{"compound": "Ba2Ag2TeSF2", "space_group": "P4mm", "method": "HSE06", "computed least direct gap [eV]": 2.25, "computed band gap with spin-orbit coupling [eV]": 2.07, "computed least direct gap with spin-orbit coupling [eV]": 2.07}
{"compound": "Sb2Al3PAs4", "space_group": "Imm2", "method": "r2SCAN", "density [g/cm³]": 4.142, "mean distance to the nearest neighbour [Å]": 2.507, "lattice constant a [Å]": 4.061, "lattice constant b [Å]": 4.127, "lattice constant c [Å]": 31.34, "mean distance from the Sb site to its 4 nearest neighbours [Å]": 2.784}
{"compound": "Tl2ZrS3", "space_group": "P21/m", "system": "holes", "method": "HSE06 with spin–orbit coupling", "Seebeck coefficient at 600 K (doping 1e+18 per cm³) [μV/K]": 500, "Seebeck coefficient at 600 K (doping 1e+19 per cm³) [μV/K]": 304, "Seebeck coefficient at 600 K (doping 1e+20 per cm³) [μV/K]": 128, "Seebeck coefficient at 600 K (doping 1e+21 per cm³) [μV/K]": 42}
{"compound": "cubic perovskite rubidium tantalate", "method": "HISS+SOC", "computed smallest direct gap [eV]": 4.446}
{"compound": "CoZn", "space_group": "R-3m", "method": "r2SCAN", "bulk modulus [GPa]": 150}
{"compound": "TaC(100)/1L ZrNCl contact", "method": "r2SCAN+rVV10", "unrelaxed work of separation [J/m²]": 0.672, "spacing [Å]": 2.90, "work function of the contact [eV]": 3.64, "change of vacuum level on adding the sheet [eV]": 1.01}
{"compound": "Cu2MnCr3Se8", "space_group": "R-3m", "system": "at 300 K", "method": "r2SCAN", "cubic forces at classical thermal displacements percent of harmonic": 19, "four phonon percent of heat carrying phonons scattering": 7, "tunnelling percent of conductivity": 2}
{"compound": "Ca3Mg2In4", "space_group": "C2/m", "method": "r2SCAN", "wavelength (dip in reflectance) [nm]": 400, "reflectance (dip in reflectance) [%]": 57}
{"compound": "Sn5GeSe6", "space_group": "C2/m", "method": "r2SCAN+rVV10", "reflectance (450 nm) [%]": 67, "reflectance (550 nm) [%]": 66, "reflectance (633 nm) [%]": 62, "reflectance (650 nm) [%]": 61}
{"compound": "D024 TiPd3", "space_group": "P63/mmc", "method": "r2SCAN", "reflectance (450 nm) [%]": 63, "reflectance (550 nm) [%]": 66, "reflectance (633 nm) [%]": 68, "reflectance (650 nm) [%]": 66}
{"compound": "La5Bi2Th3SbO8Te", "space_group": "P4mm", "method": "HSE06", "magnetic moment [μB per atom]": 0.0}
{"compound": "strontium titanium trioxide", "space_group": "R-3c", "system": "lanthanum on the strontium site", "method": "r2SCAN with HSE06 band edges", "remark": "By its imaginary polar vibration the perfect crystal would distort at 0 K, and these numbers are for the undistorted form", "transition level above valence band (+1/0) [eV]": 3.40, "transition level below conduction band (+1/0) [eV]": 0.00}
{"compound": "LaRhAl2", "space_group": "Cmcm", "method": "r2SCAN", "reflectance (450 nm) [%]": 50, "reflectance (550 nm) [%]": 52, "reflectance (633 nm) [%]": 55, "reflectance (650 nm) [%]": 55}
{"compound": "m-hafnium(IV) oxide", "system": "+3% shear strain between [100] and [010]", "method": "PBEsol", "lowest optical phonon at the zone centre (negative if imaginary) [cm⁻¹]": 112.2, "mean electronic relative permittivity": 4.951, "long-wavelength refractive index (mean over directions)": 2.225, "measured": "HfO2 (monoclinic, P21/c): refractive index 1.89 (film, at 630 nm, sputtered 180 min, 780 nm thick, spectrophotometry); unstrained HfO2 (phase not stated): electronic permittivity 4 (from refractive index squared)"}
{"compound": "Sr3MgIn2", "space_group": "Cmmm", "method": "r2SCAN", "states at the Fermi level [per eV per atom]": 0.64}
{"compound": "Fe5Rh6Pt", "space_group": "Cmmm", "method": "r2SCAN", "nearest neighbours (Fe–Rh) [Å]": 2.53, "nearest neighbours (Rh–Pt) [Å]": 2.68}
{"compound": "CrP2O7", "space_group": "P21", "system": "double counting: following, kelvin: 600", "method": "PBEsol+DMFT at 600 K, paramagnetic", "gap of the paramagnet by DMFT [eV]": 0.4, "paramagnet's largest lasting local moment along one axis by DMFT [μB]": 2.00, "largest instantaneous local moment along one axis by DMFT [μB]": 2.32}
{"compound": "film of Ag(001) on B-terminated ScB2(0001)", "method": "r2SCAN+rVV10", "work of separation [J/m²]": 2.99, "work of adhesion (at most twice the metal's surface energy) [J/m²]": 2.59, "contact angle [degrees]": 0, "spacing [Å]": 1.99}
{"compound": "Ag3(AsF6)I2", "space_group": "C2/m", "method": "r2SCAN+rVV10", "electrons per atom (filled shells, Ag 4d)": 9.9, "band centre from the valence band top (filled shells, Ag 4d) [eV]": -2.74, "electrons per atom (filled shells, As 4s)": 0.6, "band centre from the valence band top (filled shells, As 4s) [eV]": -11.85, "electrons per atom (filled shells, As 4p)": 0.9, "band centre from the valence band top (filled shells, As 4p) [eV]": -8.08}
{"compound": "Sc6As2Te3Se", "space_group": "C2/m", "method": "r2SCAN", "resistivity times mean free path along worst axis [×10⁻¹⁶ Ω m²]": 42.6}
{"compound": "fergusonite-type neodymium orthotantalate", "method": "r2SCAN", "electron Frohlich coupling": 2.93, "electron polaron binding [meV]": 192, "electron polaron mass [m_e]": 2.1, "hole Frohlich coupling": 4.14, "hole polaron binding [meV]": 277, "mean longitudinal polar phonon [meV]": 63}
{"compound": "V2CoPtH", "space_group": "P4/mmm", "method": "r2SCAN", "states at the Fermi level [per eV per atom]": 0.46}
{"compound": "BaMg2Pd2Ga2", "space_group": "R-3m", "method": "r2SCAN", "states at the Fermi level [per eV per atom]": 0.55}
{"compound": "AgCuIn", "space_group": "P-6m2", "system": "at 3 GPa", "method": "PBEsol", "density of states within about 0.4 eV of the Fermi level [states/eV per atom]": 0.222}